Simulation summary

At the r²SCAN level, Ca2TaPt3Ge4 (P-4m2) shows a ρλ along the worst axis of 110 ×10⁻¹⁶ Ω m². At the r²SCAN level, the 121Sb Mössbauer resonance in LiSbTe3O12 (P2) shows a Sb Mössbauer isomer shift with respect to InSb of 8.13 mm/s, a signed quadrupole coupling constant (QCC) of Sb of 2.44 mm/s, a principal component of the electric field gradient at the antimony site of -5.57 ×10²¹ V/m² and a quadrupole asymmetry parameter for antimony of 0.07. According to r²SCAN, Zn2MgCa2 (C2/c) has an imaginary part of the interband dielectric function at 3 eV of 2.7 and an imaginary part of the interband dielectric function at 5 eV of 3.8. According to r²SCAN+D3(BJ), demicheleite-(Br) (BiSBr) (Pnma) (+3.6% biaxial strain in the (010) plane) has an electron effective mass m* of 0.43 m_0. According to r²SCAN+rVV10, a neutral S vacancy in CdInAsS (R3m) (S-rich) has an unrelaxed E_form of 3.69 eV and a change in net magnetic moment of 0.0 Bohr magnetons. According to r²SCAN, ZrHfO4 (P21) has a stiffness matrix element C46 of -1.6 GPa. At the r²SCAN level, Rh2NiTe4 (Fd-3m) shows a ΔHf of -0.42 eV/atom. According to r²SCAN, AgRhSrGe (P4/nmm) has an imaginary part of the interband dielectric function at 0.5 eV of 22, an imaginary part of the interband dielectric function at 0.75 eV of 27, an imaginary part of the interband dielectric function at 1 eV of 18, an imaginary part of the interband dielectric function at 1.25 eV of 17, an imaginary part of the interband dielectric function at 1.5 eV of 17 and an imaginary part of the interband dielectric function at 2 eV of 12. According to PBE0, Al3YB2N6 (P3m1) (pressurized to 10 GPa) has a calculated direct band gap of 3.870 eV. At the r²SCAN+U level, IrCu2K2O6 (R-3m) shows a mean net atomic charge of K from Bader analysis of 0.86 e, a mean net atomic charge of Cu from Bader analysis of 0.96 e, a mean net atomic charge of Ir from Bader analysis of 2.33 e and a mean net atomic charge of O from Bader analysis of -1.00 e. At the r²SCAN+rVV10 level, Sn15NiTe16 (R3m) shows a B0 of 34 GPa. According to r²SCAN, Al4SrO7 (C2/c) has a B0 of 114 GPa. At the r²SCAN level, Mg2Ag4Zn (Cmmm) shows a principal component of the electric field gradient at the magnesium site of 1.12 ×10²¹ V/m², a quadrupole asymmetry parameter for magnesium of 0.42, a magnitude of e²qQ/h at the Mg site of 5.41 MHz, a highest pure quadrupole resonance frequency of magnesium of 1.57 MHz, a principal component of the electric field gradient at the zinc site of -0.61 ×10²¹ V/m² and a quadrupole asymmetry parameter for zinc of 0.46. At the r²SCAN level, Pb3SSe2 (C2/c) shows a ΔHf of -0.67 eV/atom. According to r²SCAN, GaIrNi (C2/m) has a ρλ along the worst axis of 17.3 ×10⁻¹⁶ Ω m² and a spin polarization of the current of 57 %. At the r²SCAN+U level, Fe3B7O14 (Cc) (calculated at 300 K) shows a phonon thermal conductivity (κph) of 12 W m⁻¹ K⁻¹, a κL (isotopically pure) of 12 W m⁻¹ K⁻¹, a lattice thermal conductivity of a polycrystal with 100 nm grains of 5.7 W m⁻¹ K⁻¹, a phonon thermal diffusivity of 4.8 mm²/s, a constant-volume volumetric heat capacity ρc_v of 2.41 MJ/(m³ K) and a specific-heat-weighted anharmonic phonon linewidth in percent of frequency of 0.78.